Calculations on Be2TeS [I-42d] with PBEsol, with HSE06's band energies yield a momentum relaxation time of holes of 94 fs, a hole mobility along c, where the crystal is tetragonal, trigonal or hexagonal of 270 cm²/(V s), a hole mobility from full matrix elements, along the best axis of 270 cm²/(V s), a size of the Seebeck coefficient with 10¹⁸ holes per cm³, by that model of 400 μV/K, a holes' density-of-states mass on HSE06's bands of 0.68 mₑ and an electron mobility in the basal plane, where the crystal is tetragonal, trigonal or hexagonal of 650 cm²/(V s).